We ran DFT (r2SCAN) on ScZrMnCo3 [R3m] and found that its site moments (Sc) is -0.47 μB, its site moments (Zr) is -0.57 μB, its site moments (Mn) is 2.92 μB and its site moments (Co) is 1.44 μB.
We ran hybrid DFT (HSE06) on YCu<sub>6</sub>O<sub>8</sub>Br [Fm-3m] and found that its calculated gap of one spin is 2.39 eV.
We ran DFT (r2SCAN) on VCr<sub>2</sub>Ge [Ama2] and found that its mean Bader basin volume (V) is 10.5 Å³, its mean Bader basin volume (Cr) is 11.7 Å³ and its mean Bader basin volume (Ge) is 16.6 Å³.
We ran DFT (r2SCAN) on Pd<sub>4</sub>Ag<sub>4</sub>Au<sub>5</sub> [I4/m] and found that its mean interband ε2 from 800 to 2500 nm is 35.
When zircon-type praseodymium vanadate is calculated with DFT (r2SCAN), the volume is 14.8 Å³/atom.
When Be<sub>2</sub>Ge<sub>2</sub>AsP<sub>3</sub> [C2] is calculated with DFT (r2SCAN), the mean electron effective mass is 0.42 m_e.
We ran r2SCAN+rVV10 on SnS on MoSeS and found that its binding energy is 19.79 meV/Å², its spacing is 3.276 Å and its interface dipole is -0.215 eV.
When D022 Pd<sub>3</sub>In is calculated with DFT (r2SCAN), the volume is 16.0 Å³/atom.